First-principles data

Q: What does optB88-vdW give for Y2MoO2 [I4/mmm, No. 139] (remark: not the ground state)?
A: The unit cell volume (Z = 2) is 187.1 Å³.

Task: estimate the MACE-MPA-0 (machine-learned potential) result for Sr2BO3Br [P321, No. 150].
Answer: unit cell volume (7 atoms) 159.2 Å³ and volume per atom 22.75 Å³